DFT results

Task: estimate the r2SCAN+rVV10 result for ScAlN2 (100) [wurtzite (11-20)] deposited on Cu3AsS4 (010), lattice match 2.
Answer: work of separation per unit area 1.22 J/m^2, shortest nearest-neighbor distance across the interface 1.87 Å and interface dipole -1.74 eV

Q: What does r2SCAN+rVV10 give for ZrSiO4 (100) deposited on AlSb (110)?
A: The work of separation per unit area is 1.24 J/m^2, the shortest nearest-neighbor distance across the interface is 1.82 Å and the interface dipole is -0.652 eV.

Task: estimate the r2SCAN+rVV10 result for monoclinic Al2O3 (100) deposited on CuBS2 (110).
Answer: work of separation per unit area 0.299 J/m^2, shortest nearest-neighbor distance across the interface 2.87 Å and interface dipole 0.309 eV

Q: What does r2SCAN+rVV10 give for Nb2Se3 (10-1) deposited on TiNiSn (110) (remark: this method failed a lab check: work of separation)?
A: The work of separation per unit area is 1.51 J/m^2.

Task: estimate the r2SCAN+rVV10 result for LaB6 (111) deposited on LaYO3 (110) (remark: this method failed a lab check: work of separation).
Answer: work of separation per unit area 1.64 J/m^2

Q: What does r2SCAN+rVV10 give for SrTiO3 (110) deposited on Pb2ZrTiO6 (110) [perovskite (100)]?
A: The work of separation per unit area is 1.32 J/m^2, the shortest nearest-neighbor distance across the interface is 1.96 Å and the interface dipole is -0.697 eV.

Q: What does r2SCAN+rVV10 give for Pca21 Bi2MoO6(100) on P21/c La2Si2O7(011)?
A: The work of separation per unit area is 1.22 J/m^2, the shortest nearest-neighbor distance across the interface is 2.10 Å and the interface dipole is 1.80 eV.

Q: What does r2SCAN+rVV10 give for Ru (0001) bonded to ThO2 (111) (remark: this method failed a lab check: a work of adhesion's change between two substrates)?
A: The interface separation energy is 1.30 J/m^2, the adhesion work (no more than twice the surface energy of the metal) is 1.30 J/m^2 and the contact angle (CA) is 127 deg.

Q: What does r2SCAN+rVV10 give for P63/mmc Ti(0001) on F-43m InAs(110), fit 2 (remark: this method failed a lab check: work of separation)?
A: The work of separation per unit area is 2.61 J/m^2.

Q: What does r2SCAN+rVV10 give for Pbcn MgTe2O5(010) on P63mc InN(10-10)?
A: The work of separation per unit area is 1.67 J/m^2, the shortest nearest-neighbor distance across the interface is 2.05 Å and the interface dipole is 0.412 eV.

Task: estimate the r2SCAN+rVV10 result for BeO (11-20) deposited on BP (110).
Answer: work of separation per unit area 0.0637 J/m^2, shortest nearest-neighbor distance across the interface 1.54 Å and interface dipole -1.49 eV

Q: What does r2SCAN+rVV10 give for Bi2Al4O9 (100) deposited on CdSnP2 (110)?
A: The work of separation per unit area is 0.68 J/m^2, the shortest nearest-neighbor distance across the interface is 1.65 Å and the interface dipole is -1.27 eV.

Task: estimate the r2SCAN+rVV10 result for Sc2O2S (0001) deposited on CdTe (110), lattice match 3.
Answer: work of separation per unit area 0.215 J/m^2, shortest nearest-neighbor distance across the interface 2.31 Å and interface dipole -0.298 eV

Q: What does r2SCAN+rVV10 give for CrB (010) deposited on TiAl3 (001)?
A: The work of separation per unit area is 5.01 J/m^2, the shortest nearest-neighbor distance across the interface is 2.39 Å and the contact potential difference Φ(CrB) − Φ(TiAl3) is 0.0111 eV.

Task: estimate the r2SCAN+rVV10 result for Ta6S (001) deposited on Fe3Al2Si4 (010).
Answer: work of separation per unit area 4.94 J/m^2, shortest nearest-neighbor distance across the interface 2.38 Å and contact potential difference Φ(Ta6S) − Φ(Fe3Al2Si4) -0.167 eV

Task: estimate the r2SCAN+rVV10 result for TiAl (101) bonded to PdCoO2 (01−12) (remark: this method failed its lab check).
Answer: interface separation energy 3.61 J/m^2, adhesion work (no more than twice the surface energy of the metal) 3.61 J/m^2 and contact angle (CA) 40 deg